Calculations on In₂B₂PAs₃ (Cm) with PET-OMat-S (machine-learned potential) yield a unit-cell volume of 321.6 Å³ and a number of atoms in the cell of 16.
Calculations on yttrium zirconium tantalum arsenide (Y₄ZrTa₃As₄) (C2/m) with GGA-PBEsol yield a unit cell volume (Z = 2) of 485.4 Å³.
Calculations on PbCuO2 (P4/mmm) with GGA-PBEsol yield a unit cell volume of 53.84 Å³ and a number of formula units Z of 1.
Calculations on platinum gold oxide (PtAu₂O₅) (P2₁/m) with r2SCAN+rVV10 yield a volume of the unit cell of 239.0 Å³ and a number of atoms in the cell of 16.